Rh2MnAl (space group P4/mmm); DFT (r2SCAN); E<sub>f</sub>: -0.83 eV per atom
orthorhombic TiScN (space group #62); DFT-LDA (remark: doubtful: it includes the strain energy of another functional's geometry); E<sub>f</sub>: -1.56 eV per atom
ZrI2 (space group R-3m); r2SCAN+rVV10; E<sub>f</sub>: -1.02 eV per atom [experimental value: ZrI2 (phase not stated): formation enthalpy -62 kcal/mol (298 K)]
monoclinic V<sub>8</sub>BaO<sub>20</sub> (space group #3); r2SCAN+U; E<sub>f</sub>: -2.43 eV per atom
monoclinic Ge<sub>5</sub>Te<sub>3</sub> (space group #12); r2SCAN+rVV10; E<sub>f</sub>: -0.01 eV per atom
rhombohedral Tl<sub>3</sub>SeAt (space group #166); r2SCAN+rVV10; E<sub>f</sub>: -0.47 eV per atom
orthorhombic ordered Mg<sub>0.5</sub>Zn<sub>0.5</sub>S (space group #33); r2SCAN+rVV10; E<sub>f</sub>: -1.30 eV per atom
trigonal Nb<sub>3</sub>TiLaBa<sub>4</sub>O<sub>15</sub> (space group #156); DFT (r2SCAN); E<sub>f</sub>: -3.27 eV per atom
ZrGeO4 (space group I41/a); optB88-vdW; E<sub>f</sub>: -2.79 eV per atom
BNH2 (space group Pmc21); r2SCAN+rVV10; E<sub>f</sub>: -0.58 eV per atom
SnGeSe4 (space group Cmmm); DFT-LDA; E<sub>f</sub>: -0.02 eV per atom
hexagonal Sc<sub>4</sub>ZnC<sub>2</sub>Bi (space group #187); DFT (r2SCAN); E<sub>f</sub>: -0.61 eV per atom